DFT results

Task: estimate the r²SCAN result for Rh₃Y₂Si in R3̄m, no. 166.
Answer: unit cell volume (hexagonal axes, Z = 3) 309.8 Å³

Task: estimate the HSE result for CuSm₃GeS₇ in P6₃, no. 173.
Answer: unit-cell volume (Z = 2) 508.1 Å³ and volume per atom 21.17 Å³

Q: What does HSE give for rock salt yttrium monoarsenide?
A: The cell volume is 196.6 Å³, the number of atoms in the cell is 8 and the volume per atom is 24.58 Å³.

Task: estimate the r²SCAN+rVV10 result for 2H-niobium disulphide.
Answer: conventional cell volume 117.3 Å³ and number of formula units Z 2

Q: What does r²SCAN give for Al₅Sc₃ in Cmcm, no. 63?
A: The unit cell volume is 598.4 Å³ and the number of formula units Z is 4.

Q: What does PET-MAD-S 1.6 (machine-learned potential) give for Ir₂Ru₄WTa in C2/m, no. 12?
A: The cell volume V (16 atoms) is 230.7 Å³.

Task: estimate the GGA-PBEsol result for Al₂Cd₂O₅ in R3m, no. 160.
Answer: volume of the unit cell (hexagonal axes) 315.1 Å³ and number of atoms in the cell 27

Task: estimate the r²SCAN result for NiCsAs in P1̄, no. 2.
Answer: cell volume V (Z = 2) 181.9 Å³

Q: What does GFN1-xTB (tight binding) give for B₆P₅N in P31m, no. 157?
A: The unit cell volume is 129.3 Å³ and the number of formula units Z is 1.

Task: estimate the GGA-PBEsol result for tungsten mononitride in P6₃/mmc, no. 194.
Answer: unit cell volume 39.88 Å³ and number of atoms in the cell 4

Q: What does r²SCAN+D3(BJ) give for PtTi₄Se₁₀ in P3̄m1, no. 164?
A: The unit cell volume is 328.3 Å³ and the number of formula units Z is 1.

Q: What does r²SCAN give for Nb₆SrO₁₆ in Amm2, no. 38?
A: The unit cell volume is 593.9 Å³, the number of formula units Z is 2 and the volume per atom is 12.91 Å³.